DFT-PBEsol gives Zn2Al5 (C2/m) a unit cell volume of 217.3 Å³, a number of atoms in the cell of 14 and a volume per atom of 15.52 Å³. DFT-r2SCAN predicts that Pt2Cu2Zn (I4/mmm) has a unit cell volume of 132.8 Å³ and a number of atoms in the cell of 10. DFT-r2SCAN gives Sr2BiCoO6 (P-1) a unit cell volume of 263.0 Å³ and a number of formula units Z of 2. r²SCAN+U predicts that MnFeVF6 (C2) has a unit cell volume (18 atoms) of 221.9 Å³ and a volume per atom of 12.33 Å³. DFT-r2SCAN predicts that HfZr2Ga2 (P4/mbm) has a unit cell volume of 196.6 Å³ and a number of formula units Z of 2. DFT-r2SCAN gives TaN (P-62m) a unit cell volume of 68.16 Å³ and a number of atoms in the cell of 6. DFT-PBEsol predicts that Y6Au4AlGa (Pmmm) has a unit cell volume of 268.8 Å³ and a number of atoms in the cell of 12. DFT-r2SCAN predicts that Sr3CaB8O16 (Pba2) has a unit cell volume of 668.6 Å³ and a number of atoms in the cell of 56. DFT-r2SCAN gives Rh4Ru5 (I4/mmm) a unit cell volume (18 atoms) of 245.7 Å³. SevenNet-0 (machine-learned potential) predicts that Fe2Ni3Cu (P4/mmm) has a unit cell volume (Z = 1) of 68.58 Å³. DFT-PBEsol gives CsNbO3 (R3m) a unit cell volume (hexagonal axes, Z = 3) of 222.0 Å³. PET-MAD-S 1.6 (machine-learned potential) gives Nb5SiAs2 (I4/mcm) a unit cell volume (32 atoms) of 520.7 Å³ and a volume per atom of 16.27 Å³. DFT-PBE gives TaWGe2Si2 (C2) a unit cell volume of 183.9 Å³, a number of atoms in the cell of 12 and a volume per atom of 15.33 Å³. MACE-MPA-0 (machine-learned potential) predicts that CaPbO3 (I4/mcm) has a unit cell volume of 289.9 Å³ and a number of atoms in the cell of 20. DFT-PBE gives Pb2SSe (R-3m) a unit cell volume (hexagonal axes) of 342.4 Å³, a number of atoms in the cell of 12 and a volume per atom of 28.54 Å³. r²SCAN+rVV10 predicts that GaVF6 (R-3) has a unit cell volume (hexagonal axes, 24 atoms) of 277.0 Å³. LAK gives Rb2PoI6 (I4/m) a unit cell volume (18 atoms) of 836.5 Å³. DFT-HSE06 gives BeAlB3O7 (C2221) a unit cell volume of 352.8 Å³ and a number of formula units Z of 4. DFT-PBEsol gives K2SrSnTe4 (I-42m) a unit cell volume of 559.6 Å³ and a number of formula units Z of 2. DFT-PBEsol predicts that Pb2CdSTe2 (P-3m1) has a unit cell volume (Z = 1) of 171.2 Å³. r²SCAN+rVV10 predicts that LaPdBi2 (P4/nmm) has a unit cell volume (8 atoms) of 216.6 Å³ and a volume per atom of 27.08 Å³. DFT-PBEsol gives TaWN2 (P-6m2) a unit cell volume (4 atoms) of 41.35 Å³ and a volume per atom of 10.34 Å³. r²SCAN+SOC predicts that NbMoSi2 (Imm2) has a unit cell volume of 128.0 Å³, a number of atoms in the cell of 8 and a volume per atom of 16.00 Å³. rev-vdW-DF2 predicts that SnWSe4 (P-6m2) has a unit cell volume of 138.5 Å³ and a number of atoms in the cell of 6. DFT-HSE06 predicts that V4N3 (I4/mmm) has a unit cell volume (14 atoms) of 127.7 Å³. DFT-PBEsol predicts that hcp Tc has a unit cell volume of 28.00 Å³ and a number of atoms in the cell of 2. PET-OMat-S (machine-learned potential) predicts that Pt12ZnAl3 (P4/mmm) has a unit cell volume (Z = 1) of 240.9 Å³ and a volume per atom of 15.06 Å³. DFT-PBEsol gives Ag4MnNiGe2S8 (Amm2) a unit cell volume (32 atoms) of 652.7 Å³. DFT-r2SCAN gives TiAl (R-3m) a unit cell volume (hexagonal axes) of 99.58 Å³ and a number of formula units Z of 3. DFT-r2SCAN gives Pd2Au3Al2 (C2/m) a unit cell volume (14 atoms) of 221.2 Å³. DFT-r2SCAN gives AgPSe (Pnma) a unit cell volume of 273.5 Å³ and a number of formula units Z of 4. r²SCAN+D3(BJ) predicts that HfTaSnTe6 (P3m1) has a unit cell volume (9 atoms) of 271.8 Å³.